First-principles data

Calculations on NaLiTe (No. 129) with PBEsol yield a static ε_r of 11.
With r2SCAN and r2SCAN+rVV10, we obtain for Ba2GeS4 (P21/m) a static ε_r of 13.
With r2SCAN+U+rVV10 and HSE06, we obtain for MoN2F5 (No. 71) a static ε_r of 4.
Calculations on CaLaPS (R3m) with r2SCAN and r2SCAN+rVV10 yield a static ε_r of 19.
With r2SCANh, we obtain for LiSO3Cl (No. 12) a static ε_r of 4.
Calculations on MgAl2GeN4 (No. 121) with PBEsol yield a static ε_r of 9.
Calculations on CaY2ZrO6 (No. 146) with r²SCAN yield a static ε_r of 15.
In the lab, Dy2O3 (Ia-3) shows a static permittivity of 14. With r²SCAN, we obtain for bixbyite Dy2O3 a static ε_r of 13.
With PBEsol, we obtain for ordered AlP0.625As0.375 (No. 38) a static ε_r of 11.
With r²SCAN, we obtain for omeiite (OsAs2) a static ε_r of 30.
With r2SCAN+U and HSE06, we obtain for Sr2YNi2AlO7 (No. 46) a static ε_r of 14.
With r2SCAN and r2SCAN+rVV10, we obtain for KLi2(OH)3 (P21/m) a static ε_r of 8.
With r2SCAN+U, with HSE06's ε∞, we obtain for SrNi4O8 (No. 166) a static ε_r of 10.
With PBEsol, we obtain for RbAgO2 (No. 63) a static ε_r of 7.
Calculations on CdZnGe2As4 (I-4) with r²SCAN yield a static ε_r of 17.
With r2SCAN+U and HSE06, we obtain for ZnCrTi(PO4)3 (No. 161) a static ε_r of 11.
Calculations on SbGaCl6 (R-3) with PBEsol yield a static ε_r of 46.
Calculations on In2Al3As3P2 (No. 160) ((0001) in-plane biaxial strain of +0.5%) with r²SCAN yield a static ε_r of 11.
With PBEsol, we obtain for CaBeAsH (No. 156) a static ε_r of 15.
Calculations on NaSbO3 (No. 227) with r²SCAN yield a static ε_r of 10.
Calculations on Mg2Si2PSb3 (C2) with r2SCAN+D3(BJ) (remark: doubtful) yield a static ε_r of 12.
Calculations on CaBePH (No. 156) with PBEsol yield a static ε_r of 15.
Calculations on MnCN2 (No. 166) with r2SCAN and HSE06 yield a static ε_r of 11.
With PBEsol, we obtain for Li2AgInCl6 (No. 146) a static ε_r of 10.
With r2SCAN and r2SCAN+rVV10, we obtain for delta-CsSnI3 a static ε_r of 20.
Experimentally, SrSiO3 (C2/c) has a static permittivity of 7 (approximate value). Calculations on cubic perovskite SrSiO3 with r²SCAN yield a static ε_r of 21.
Calculations on ZnGaAlF6 (No. 149) with r²SCAN yield a static ε_r of 17.
With r2SCAN+U, with HSE06's ε∞, we obtain for monoclinic FeAsO4 a static ε_r of 10.
Calculations on emplectite BiCuS2 with r2SCAN and r2SCAN+rVV10 yield a static ε_r of 24.
Calculations on stillwellite-type LaSiBO5 (No. 144) with r²SCAN yield a static ε_r of 11.
Experimentally, ZnTe (cubic, F-43m) has a static permittivity of 10.4 (300 K). Calculations on ZnTe (R3m) with PBEsol (remark: doubtful) yield a static ε_r of 11.
Calculations on Au2S (No. 224) with r²SCAN yield a static ε_r of 7.